Computed values

crystal; space group; functional; film extinction coefficient at 365 nm; film refractive index at 365 nm
Zr3Tc2Ga; P4/mmm; r2SCAN, with independent particles; 3.45; 3.39
trigonal NRe₂W; #156; r2SCAN, with independent particles; 2.79; 4.37
trigonal Fe₃GaSi₂; #164; r2SCAN, with independent particles; 2.42; 2.02
tetragonal As₂Ge₄HgSiSn₂; #119; r2SCAN, with independent particles; 2.30; 3.80